DFT results

Compound, Symmetry, Method, Result
In4PBi2Sb, P-4m2, DFT-PBEsol, conventional cell volume 269.1 Å³; number of formula units Z 1
Fe7Co2Al3, Cm, PET-OMat-S (machine-learned potential), conventional cell volume 280.8 Å³; number of atoms in the cell 24; volume per atom 11.70 Å³
ScP (scandium phosphide), P-6m2, CHGNet 0.3.0 (machine-learned potential), conventional cell volume 39.85 Å³; number of formula units Z 1
BaCaMg2O4, P4/mmm, MACE-MPA-0 (machine-learned potential), conventional cell volume (8 atoms) 116.5 Å³